DFT results

crystal & space group & functional & remark & result \\
\hline
LiOsSiV & F-43m, cubic & GGA-PBEsol & - & unit-cell volume (Z = 4) 197.8 Å³ \\
thallium(III) fluoride & R-3c, rhombohedral & r²SCAN & - & unit cell volume (hexagonal axes) 376.3 Å³; number of formula units Z 6; volume per atom 15.68 Å³ \\
AuPdSnZr & F-43m, cubic & HSE & - & volume of the conventional unit cell 299.4 Å³; number of atoms in the cell 16; volume per atom 18.71 Å³ \\
Ga3PO7 & R3m & SevenNet-0 (machine-learned potential) & - & conventional cell volume (hexagonal axes, 33 atoms) 379.2 Å³; volume per atom 11.49 Å³ \\
Sc10Sb3Te3 & P-62m & r2SCAN+rVV10 & - & cell volume V 361.6 Å³; number of formula units Z 1 \\
GeTi2 & P63/mmc, hexagonal & GGA-PBEsol & - & unit-cell volume 91.22 Å³; number of formula units Z 2 \\
tungsten diselenide & P-6m2, hexagonal & r2SCAN+D3(BJ) & - & volume of the conventional unit cell 190.3 Å³; number of atoms in the cell 9 \\
As2BrSiY4 & I4/mmm, tetragonal & r²SCAN & - & cell volume 396.6 Å³; number of formula units Z 2 \\
SiC6As2H18Cl4 & P21/c, monoclinic & r2SCAN+rVV10 & - & volume of the conventional unit cell 703.1 Å³; number of formula units Z 2 \\
NbO8Ta2W & Pmmm, orthorhombic & CHGNet 0.3.0 (machine-learned potential) & doubtful: it relaxed to a cell whose proportions differ from the given one's by over 8% & unit cell volume (Z = 1) 148.4 Å³ \\
Na4Co7O16 & P21 & HSE & - & cell volume (Z = 2) 581.1 Å³ \\
SiMoN2 & P63/mmc & SevenNet-0 (machine-learned potential) & - & conventional cell volume 74.37 Å³; number of atoms in the cell 8 \\
calcium pyroniobate & Cmc21, orthorhombic & r2SCAN+rVV10 & - & unit cell volume (Z = 4) 565.0 Å³ \\
InNb2SnV4 & P4/mmm, tetragonal & GGA-PBEsol & - & unit cell volume 127.9 Å³; number of atoms in the cell 8; volume per atom 15.99 Å³ \\
27R-silicon carbide & - & Vashishta (force field) & - & unit cell volume (hexagonal axes) 556.2 Å³; number of formula units Z 27; volume per atom 10.30 Å³ \\
C2TaZr & R-3m, rhombohedral & r²SCAN & - & cell volume V (hexagonal axes) 143.8 Å³; number of atoms in the cell 12; volume per atom 11.98 Å³ \\
Sr2RhAl & R3m & MACE-MPA-0 (machine-learned potential) & - & unit cell volume (hexagonal axes, Z = 3) 398.2 Å³ \\
CNP2Ta4 & P-3m1, trigonal & PET-OMat-S (machine-learned potential) & - & conventional cell volume 108.0 Å³; number of atoms in the cell 8 \\
cobalt oxyhydroxide & R3m, rhombohedral & r²SCAN & - & cell volume (hexagonal axes) 92.16 Å³; number of atoms in the cell 12; volume per atom 7.680 Å³ \\
C2CuK2O6 & Fdd2, orthorhombic & r²SCAN & - & cell volume V (Z = 8) 1231 Å³; volume per atom 13.99 Å³ \\
LaO4RhSr & I4mm, tetragonal & r²SCAN & - & unit cell volume (Z = 2) 194.3 Å³ \\
Ca2LaPSi & P4mm, tetragonal & GGA-PBEsol & - & unit-cell volume 157.3 Å³; number of atoms in the cell 5 \\
Al3Ge2Os2Tc & P4/mmm, tetragonal & r²SCAN & - & unit-cell volume 111.1 Å³; number of formula units Z 1 \\
Al5As2N2Sb & R3m, rhombohedral & PET-OMAD-S (machine-learned potential) & - & conventional cell volume (hexagonal axes, Z = 3) 546.0 Å³; volume per atom 18.20 Å³ \\
FeGaMn4 & C2/m, monoclinic & r²SCAN & doubtful & cell volume (Z = 2) 169.4 Å³; volume per atom 14.12 Å³ \\
AsIn3P2 & P3m1, trigonal & PET-OMAD-S (machine-learned potential) & - & cell volume 158.0 Å³; number of formula units Z 1 \\
Al3MgO & P3m1, trigonal & r²SCAN & - & cell volume 270.8 Å³; number of atoms in the cell 20 \\
MoNi2Si3 & Pmc21, orthorhombic & r²SCAN & - & volume of the conventional unit cell 153.4 Å³; number of formula units Z 2 \\
Cd4Pb2S3Se3 & P3m1, trigonal & PET-OMat-S (machine-learned potential) & - & volume of the unit cell 373.2 Å³; number of atoms in the cell 12 \\
NiP2Ta5 & Ima2, orthorhombic & r²SCAN & - & unit cell volume 484.8 Å³; number of atoms in the cell 32; volume per atom 15.15 Å³ \\
CrB-type GaSc & - & GGA-PBE & - & unit cell volume (8 atoms) 161.5 Å³ \\
A15 HgTi3 & Pm-3n, cubic & GGA-PBE & - & cell volume V (8 atoms) 140.7 Å³ \\